Task: estimate the PET-OMAD-S (machine-learned potential) result for half-Heusler TaRuSb.
Answer: average linear thermal expansion coefficient at room temperature 4.559 ppm/°C, macroscopic Grüneisen parameter at room temperature 1.222, constant-pressure heat capacity at room temperature 71.31 J/(mol K) and S(298.15 K) 102.42 J/(mol K)

Q: What does PET-OMAD-S (machine-learned potential) give for monoclinic magnesium arsenide (Mg₃As₂) (C2/m)?
A: The average linear thermal expansion coefficient at room temperature is 17.65 ppm/°C, the macroscopic Grüneisen parameter at room temperature is 1.549, the constant-pressure heat capacity at room temperature is 118.75 J/(mol K) and the S(298.15 K) is 160.60 J/(mol K).

Q: What does GGA-PBEsol give for tetragonal Sc₂SbP (P4/mmm)?
A: The average linear thermal expansion coefficient at room temperature is 12.84 ppm/°C, the macroscopic Grüneisen parameter at room temperature is 1.804, the constant-pressure heat capacity at room temperature is 94.96 J/(mol K) and the S(298.15 K) is 122.16 J/(mol K).

Task: estimate the PET-OMAD-S (machine-learned potential) result for Nb6SnSb (Pm-3).
Answer: average linear thermal expansion coefficient at room temperature 8.517 ppm/°C, macroscopic Grüneisen parameter at room temperature 1.864, constant-pressure heat capacity at room temperature 193.12 J/(mol K) and S(298.15 K) 274.48 J/(mol K)

Experiment gives SrWO4 (I41/a) a linear thermal expansion coefficient of 10 10⁻⁶/K (scheelite, single crystal, along b), a heat capacity of 125.5 J/(mol K) (298 K) and a standard entropy of 138 J/(mol K) (tetragonal, 298 K).
Task: estimate the GGA-PBEsol result for scheelite SrWO4 (I41/a).
Answer: average linear thermal expansion coefficient at room temperature 11.74 ppm/°C, macroscopic Grüneisen parameter at room temperature 1.136, constant-pressure heat capacity at room temperature 116.58 J/(mol K) and S(298.15 K) 141.78 J/(mol K)

Task: estimate the GGA-PBEsol result for B2 ZrRu.
Answer: average linear thermal expansion coefficient at room temperature 6.416 ppm/°C, macroscopic Grüneisen parameter at room temperature 1.645, constant-pressure heat capacity at room temperature 47.94 J/(mol K) and S(298.15 K) 63.34 J/(mol K)

Experiment gives W (Im-3m) a linear thermal expansion coefficient of 4.6 10⁻⁶/K (wire), a Grüneisen parameter of 1.54 (293 K), a heat capacity of 25.4 J/(mol K) (solid) and a standard entropy of 33 J/(mol K) (cubic).
Task: estimate the GGA-PBEsol result for tungsten (W).
Answer: average linear thermal expansion coefficient at room temperature 4.409 ppm/°C, macroscopic Grüneisen parameter at room temperature 1.700, constant-pressure heat capacity at room temperature 24.18 J/(mol K) and S(298.15 K) 33.01 J/(mol K)

Q: What does GGA-PBEsol give for tetragonal K₂HF (P4/mmm)?
A: The average linear thermal expansion coefficient at room temperature is 36.53 ppm/°C, the macroscopic Grüneisen parameter at room temperature is 1.478, the constant-pressure heat capacity at room temperature is 87.04 J/(mol K) and the S(298.15 K) is 117.56 J/(mol K).

When BeS (F-43m) is measured, the heat capacity is 34 J/(mol K) (298 K) and the standard entropy is 34 J/(mol K) (cubic).
Task: estimate the GGA-PBEsol result for zinc-blende beryllium sulfide (BeS) (F-43m).
Answer: average linear thermal expansion coefficient at room temperature 5.773 ppm/°C, macroscopic Grüneisen parameter at room temperature 0.795, constant-pressure heat capacity at room temperature 36.18 J/(mol K) and S(298.15 K) 30.26 J/(mol K)

Q: What does PET-OMAD-S (machine-learned potential) give for B2 YMg?
A: The average linear thermal expansion coefficient at room temperature is 15.68 ppm/°C, the macroscopic Grüneisen parameter at room temperature is 1.287, the constant-pressure heat capacity at room temperature is 48.46 J/(mol K) and the S(298.15 K) is 73.70 J/(mol K).

Task: estimate the PET-OMAD-S (machine-learned potential) result for Sr4TeSe3 (Pm-3m).
Answer: average linear thermal expansion coefficient at room temperature 14.89 ppm/°C, macroscopic Grüneisen parameter at room temperature 1.524, constant-pressure heat capacity at room temperature 198.72 J/(mol K) and S(298.15 K) 343.04 J/(mol K)

Task: estimate the GGA-PBEsol result for tetragonal Mg₂Ag₂BiSb (P-4m2).
Answer: average linear thermal expansion coefficient at room temperature 16.61 ppm/°C, macroscopic Grüneisen parameter at room temperature 1.839, constant-pressure heat capacity at room temperature 149.46 J/(mol K) and S(298.15 K) 248.52 J/(mol K)